Simulation summary

crystal & symmetry & system & observed & method & remark & result \\
\hline
PtSe2(0001) (P-3m1) on SnSb2Te4(0001) (R-3m) & - & - & - & r2SCAN+rVV10 & this method failed a lab check: work of separation & work of separation 0.27 J/m² \\
BaCaAu4Sn2 & R-3m, no. 166 & - & - & r2SCAN meta-GGA & - & spectral extent of optical hyperbolicity 0.00 eV; mean imaginary dielectric constant ε₂ due to interband transitions at wavelengths of 800 to 2500 nm 55 \\
Ca3Zn3BiSb2H3 & R3, no. 146 & - & - & HSE06 hybrid DFT & - & calculated minimum direct band gap 2.080 eV \\
CuAgSb & I4/mmm, no. 139 & - & - & r2SCAN meta-GGA & - & σ_abs/V for a small spherical nanoparticle in water at λ = 400–700 nm 18 μm²/μm³; σ_abs/V for a small spherical nanoparticle in water at λ = 700–1350 nm 5.6 μm²/μm³ \\
ErMoO4Cl & C2/m, no. 12 & - & - & r2SCAN meta-GGA & 4f levels left out & dE_g/dP 2.1 meV/GPa; calculated hydrostatic deformation potential of the gap (dE_g/dlnV) -0.17 eV; calculated direct-gap volume deformation potential a_V -0.87 eV; bulk modulus B 82.2 GPa \\
CaCu & P63/mmc, no. 194 & - & - & r2SCAN+rVV10 & - & average Bader volume of Ca 25.4 Å^3; average Bader volume of Cu 27.0 Å^3 \\
P-31m BaSb2O6(10-11) on F-43m ZnS(110) & - & - & - & r2SCAN+rVV10 & - & work of separation 0.72 J/m²; minimum atom–atom distance between film and substrate 2.00 Å; interfacial dipole energy -0.77 eV \\
Mg2GaSbN4 & Pmn21, no. 31 & substitutional O impurity at the N site, Wyckoff position 2a at (0, 0.34, 0.13), chemical potentials set by the host's decomposition phases & - & r2SCAN with HSE06 band edges & further charges may be stable & formation energy E_f of the defect with charge -1 for a Fermi level at the top of the valence band 4.90 eV \\
Ba3HfO5 & I4/mcm & (301) surface & - & r2SCAN meta-GGA & may be polar & surface energy 0.63 J/m² \\
Bi2Cr3O8 & P63mc & - & - & r2SCAN+U & - & G 30.4 GPa; modulus of elasticity in tension 77.5 GPa; Poisson ratio 0.27; D_calc 6.51 g/cm^3; bulk modulus B 37.4 GPa; universal anisotropy index A^U 4.6 \\
ScMnRhPd & F-43m, no. 216 & - & - & r2SCAN meta-GGA & - & Sc 3d partial density of states at the Fermi level per eV per Sc atom 0.38; Mn 3d partial density of states at the Fermi level per eV per Mn atom 0.19; Rh 4d partial density of states at the Fermi level per eV per Rh atom 0.25; Pd 4d partial density of states at the Fermi level per eV per Pd atom 0.22 \\
Cs8NiPt3As8 (100) surface & C2/m, no. 12 & slab: large & - & the study of adsorption in HSE06+D4 (starting from r2SCAN's structures) & - & HSE06-D4 adsorption energy of CO -0.69 eV \\
In8SbAs7 & F-43m, no. 216 & - & - & r2SCAN+rVV10 & - & G 27 GPa; modulus of elasticity in tension 71 GPa \\
Pb4N2HCl & R-3m & - & - & r2SCAN meta-GGA & - & atomic volume 20.1 Å³/atom \\
Fe2Rh5Si & Pbam, no. 55 & - & - & DFT (PBEsol) & - & polycrystalline P-wave velocity 5.987 km/s; polycrystalline transverse sound velocity 3.030 km/s; Debye temperature from elastic constants 430.2 K \\
TiPd2Zn & I4/mmm, no. 139 & substitutional Nb impurity at the Ti site, on 1 of 8 sublattice sites & - & DFT (PBEsol) & - & substitution energy 1.21 eV \\
Mg3HfTi2N6 & C2/m, no. 12 & - & - & r2SCAN meta-GGA & - & unit cell dimension a 5.317 Å; unit cell dimension b 9.215 Å; lattice parameter c 5.331 Å \\
MoF3 & Pm-3m, no. 221 & - & - & r2SCAN+U & has imaginary modes & most negative vibrational frequency of the lattice -58 cm⁻¹; ω_max 671 cm⁻¹; frequency of the highest longitudinal optical (LO) mode at the Γ point 656 cm⁻¹ \\
CaRh4Ge6 & I-42m, no. 121 & - & - & r2SCAN meta-GGA & - & ħω_p (intraband, unscreened) 2.92 eV; lowest principal unscreened plasma frequency 1.43 eV; lowest-energy plasmon 17.82 eV; percentage of solar radiation absorbed by an opaque slab 52 %; light transmittance τ_v of a 10 nm layer 20 %; spectral extent of optical hyperbolicity 0.00 eV \\
TlHgBr5 & C2/c, no. 15 & - & - & r2SCAN+rVV10 & - & mean Bader effective charge Q_B of Tl 1.09 e; mean Bader effective charge Q_B of Hg 0.78 e; mean Bader effective charge Q_B of Br -0.37 e \\
Cs4NaPu3Br12 & Im-3m, no. 229 & - & - & r2SCAN+rVV10 & - & atomic volume 38.8 Å³/atom \\
Ba3MoO6 & C2/m, no. 12 & - & - & r2SCAN meta-GGA & - & bulk elastic modulus 99 GPa \\
LuN & Fm-3m & - & band gap 1.6 eV (rock-salt) & r2SCAN+D4 & - & calculated VBM–CBM gap 0.17 eV \\
Zr2Co5GaB2 & P4/mbm, no. 127 & - & - & r2SCAN meta-GGA & - & d ln μ/d ln V of the magnetic moment μ 6.71; bulk modulus B 192 GPa \\